{"formula": "In4Bi3Sb", "sg": "I-42m, no. 121", "xc": "r2SCAN+rVV10", "unit cell volume (Z = 2) [Å³]": 592.2, "volume per atom [Å³]": 37.01}
{"formula": "Ga2AlP3", "sg": "I-4m2, no. 119", "xc": "PET-OMAD-S (machine-learned potential)", "volume of the unit cell (12 atoms) [Å³]": 242.8}